Calculations on AlB2-type zirconium boride (P6/mmm, hexagonal) (sheared by +4.5% between the [11-20] and [1-100] axes) with DFT (LDA) yield an average DOS within approximately ±0.2 eV of the Fermi level of 0.101 states/eV per atom. Calculations on orthorhombic ordered CaMgSn0.5Ge0.5 (Imma, orthorhombic) with DFT-PBEsol yield a formation energy of -0.56 eV atom⁻¹. Calculations on the (112) surface of RbSnBi (I-42d) with DFT (r2SCAN) yield a surface energy of 0.19 J/m2. With r²SCAN+U, we obtain for monoclinic Ca2CoNbO6 (P2_1/c, monoclinic) (at T = 300 K) a κ_lat of 8.0 W/m·K, an isotopically pure κph of 8.0 W/m·K, a κph with boundary scattering for 100 nm grains of 5.2 W/m·K, a lattice heat diffusivity of 2.8 mm²/s, an isochoric heat capacity Cv of 2.87 MJ/(m³ K) and a heat-capacity-weighted anharmonic linewidth (% of frequency) of 1.7. With DFT-PBEsol, we obtain for Ti2HfCN2 (I4/mmm) a bulk modulus K of 276 GPa. With r²SCAN with spin–orbit coupling, we obtain for C8H40N4O16P4 (P21/c) a band gap Eg including spin-orbit coupling (r2SCAN) of 6.62 eV. Calculations on Li2Ru2BAs2 (I4/mmm) with DFT (r2SCAN) yield a density of 5.83 g cm⁻³, a formation energy with respect to competing phases of 195 meV atom⁻¹, a crystal binding energy relative to isolated atoms of 4.31 eV atom⁻¹ and a N(EF) of 0.55 per eV per atom. With HSE06 with spin–orbit coupling, we obtain for hole transport in monoclinic La4N2Se3 (C2/c, monoclinic) a thermoelectric power at 300 K and a carrier density of 1e+18 cm⁻³ of 658 uV/K, a thermoelectric power at 300 K and a carrier density of 1e+19 cm⁻³ of 460 uV/K, a thermoelectric power at 300 K and a carrier density of 1e+20 cm⁻³ of 266 uV/K and a thermoelectric power at 300 K and a carrier density of 1e+21 cm⁻³ of 87 uV/K. With DFT-PBEsol, we obtain for tetragonal RuPt2Ni2Si5 (P4mm, tetragonal) an average DOS within approximately ±0.2 eV of the Fermi level of 0.379 states/eV per atom. Calculations on trigonal CaFePuO6 (P-31c, trigonal) with r²SCAN+U yield a Fe local moment of 3.96 Bohr magnetons, a Pu local moment of 1.20 Bohr magnetons and an O local moment of 0.05 Bohr magnetons. Calculations on tetragonal Ni5Pt4Au (P4/mmm, tetragonal) with r²SCAN with spin–orbit coupling yield a magnetic polarization J (spin only) of 0.51 T. Calculations on Br_Se in orthorhombic Sc2Se3 (scandium sesquiselenide) (Fddd, orthorhombic) (on the 16e position, fractional coordinates 0.37, 0.12, 0.12) with hybrid DFT (HSE06) (remark: further charges may be stable) yield an ε(+1/0) − Ev of 1.44 eV and an Ec − ε(+1/0) of 0.02 eV. Calculations on triclinic Ba5Sr4Ca3 (P-1, triclinic) with DFT (r2SCAN) yield a shear modulus of 6.3 GPa, a Young's modulus of elasticity of 15.8 GPa, a Poisson coefficient of 0.26, a density of 2.79 g cm⁻³, a hydrostatic bulk modulus of 10.9 GPa and a universal anisotropy index A^U of 2.9. With DFT (r2SCAN), we obtain for LaRhPdGa2 (P4/nmm) an interband imaginary permittivity ε″ at 3 eV of 11 and an interband imaginary permittivity ε″ at 5 eV of 6.1. Calculations on CoP2O6 (C2/c) with r²SCAN+U yield an rms vibrational amplitude of Co in the a direction at 298 K of 0.083 angstrom, an rms vibrational amplitude of Co in the b direction at 298 K of 0.077 angstrom, a Co c-axis RMS displacement at 298 K of 0.084 angstrom, an rms vibrational amplitude of P in the a direction at 298 K of 0.078 angstrom, an rms vibrational amplitude of P in the b direction at 298 K of 0.073 angstrom and a P c-axis RMS displacement at 298 K of 0.083 angstrom. With hybrid DFT (HSE06), we obtain for tetragonal Pt2AuLi3 (P4/mmm, tetragonal) (at 3 gigapascals) a computed band-gap energy of 0.00 eV.